Computed values

At the HSE06 + spin-orbit coupling level, CB electrons in maricite-type AgMgVO4 shows a 900 K Seebeck coefficient when doped to 1e+18 carriers per cubic centimeter of -786 μV K⁻¹, a 900 K Seebeck coefficient when doped to 1e+19 carriers per cubic centimeter of -588 μV K⁻¹, a 900 K Seebeck coefficient when doped to 1e+20 carriers per cubic centimeter of -392 μV K⁻¹ and a 900 K Seebeck coefficient when doped to 1e+21 carriers per cubic centimeter of -212 μV K⁻¹.